crystal & space group & functional & remark & result \\
\hline
Cs2Ag2TiS4 & P42/mcm, #132 & r2SCAN+D3 & - & unit-cell volume (18 atoms) 491.6 Å³ \\
Rh2Cu & C2/m, #12 & r2SCAN & - & volume of the unit cell 158.2 Å³; number of atoms in the cell 12 \\
In2Al5AsP6 & Cm, #8 & r2SCAN & - & cell volume 622.1 Å³; number of formula units Z 2 \\
Mg2Rh4InGe & P4/mmm & r2SCAN & - & unit cell volume (Z = 1) 117.5 Å³ \\
ScFBrI & R3m & vdW-DF2 & - & unit cell volume (hexagonal axes, Z = 3) 304.3 Å³ \\
γ-Na2Ti3Cl8 & - & PET-MAD-S 1.6 (machine-learned potential) & - & cell volume V (hexagonal axes) 853.0 Å³; number of formula units Z 3 \\
indium & Im-3m, #229 & r2SCAN & - & cell volume (2 atoms) 53.57 Å³ \\
TaSn2 & P6222 & r2SCAN & - & unit-cell volume 184.9 Å³; number of atoms in the cell 9 \\
Sr2ScRuO6 & P21/c & PBE & - & conventional cell volume 258.4 Å³; number of atoms in the cell 20; volume per atom 12.92 Å³ \\
C12H12Cl2N2O3 & P-1, #2 & r2SCAN+rVV10 & - & unit cell volume 626.2 Å³; number of atoms in the cell 62 \\
brucite magnesium dihydroxide & - & revPBE & - & unit cell volume (5 atoms) 51.95 Å³ \\
MgIn2P2 & P63/mmc & r2SCAN & - & unit cell volume 228.3 Å³; number of atoms in the cell 10 \\
K4PbGe3 & P-43n, #218 & r2SCAN & - & unit-cell volume (Z = 8) 2234 Å³ \\
Cd2MnO4 & Fmmm, #69 & PBEsol & - & unit cell volume (28 atoms) 314.3 Å³; volume per atom 11.22 Å³ \\
K2PdTe2 & Immm, #71 & r2SCAN+rVV10 & - & cell volume V 319.1 Å³; number of formula units Z 2 \\
Sc2Co4BCSi2 & Amm2 & r2SCAN+rVV10 & - & volume of the unit cell (20 atoms) 224.9 Å³; volume per atom 11.24 Å³ \\
CaMgSn2O6 & R3, #146 & r2SCAN & - & unit cell volume (hexagonal axes, 30 atoms) 360.0 Å³ \\
Ga2GeO5 & C2/c & r2SCAN & - & unit cell volume 312.6 Å³; number of atoms in the cell 32 \\
AuZn & P63/mmc, #194 & PBE & - & volume of the unit cell (Z = 2) 76.81 Å³ \\
β-hafnium oxide phosphate & - & r2SCAN & - & volume of the unit cell 677.0 Å³; number of formula units Z 4; volume per atom 13.02 Å³ \\
pyroxene-type BiGaO3 & - & r2SCANh & - & volume of the unit cell (Z = 4) 276.4 Å³; volume per atom 13.82 Å³ \\
Al5P3As2 & R3m, #160 & PBE & - & cell volume V (hexagonal axes) 656.9 Å³; number of formula units Z 3 \\
Bi4SiGeO10 & Cm, #8 & PBEsol & - & cell volume V (32 atoms) 452.3 Å³ \\
ZrTiPt2Pd4 & P4/mmm, #123 & PBEsol & - & unit cell volume (8 atoms) 121.3 Å³ \\
double perovskite Ba2LuNbO6 & - & BEEF-vdW & - & unit cell volume (40 atoms) 607.0 Å³ \\
Be2HgZnTe4 & P3m1, #156 & HSE06 & - & unit cell volume 216.2 Å³; number of atoms in the cell 8 \\
PbCdSeTe & R3m, #160 & PBE+D3(BJ) & doubtful & unit-cell volume (hexagonal axes, 12 atoms) 423.1 Å³; volume per atom 35.26 Å³ \\
Li2Pd3Ag & P-3m1, #164 & r2SCAN & - & volume of the conventional unit cell 87.12 Å³; number of atoms in the cell 6 \\
PtCu6 & R-3, #148 & r2SCAN & - & conventional cell volume (hexagonal axes, Z = 3) 253.9 Å³; volume per atom 12.09 Å³ \\
Na3Cl2Br & P-6m2 & PW91 & - & unit cell volume 147.1 Å³; number of atoms in the cell 6; volume per atom 24.52 Å³ \\
hafnium germanate & I41/amd, #141 & HSE06 & - & cell volume 275.2 Å³; number of formula units Z 4 \\
Mg2LaCd3 & Amm2, #38 & PBEsol & - & cell volume 285.9 Å³; number of formula units Z 2 \\